Computed values

Calculations on double perovskite LiSr2ReO6 (I4/m) with r2SCAN yield a magnetic moment of 0.00 μB per formula unit.
With r2SCAN, we obtain for Ti3Si2 (P63mc) (remark: the magnetic order is undecided) a total magnetic moment of 0.00 μB per formula unit.
With TASK, we obtain for K2LiTiCl6 (P-3m1) (remark: another spin order may be lower) a total magnetic moment per formula unit of 1.0 μB.
Calculations on BaW2O6(SeO3) (P21) with r2SCAN yield a total magnetic moment per formula unit of 0.00 μB.
Calculations on PbO·2H2O (Cmc21) with r2SCAN+rVV10 yield a net magnetic moment of 0.00 μB per formula unit.
Calculations on Ca2SnVO6 (P21/c) with r2SCAN+U yield a net magnetic moment of 1.0 μB/formula unit.
With MS1, we obtain for YUO4 (I41/amd) a magnetic moment of 1.00 μB per formula unit.
Calculations on VNbO4 (Cmmm) with PBE (remark: other calculations of this phase find no net moment) yield a total spin moment of 1.81 μB per formula unit.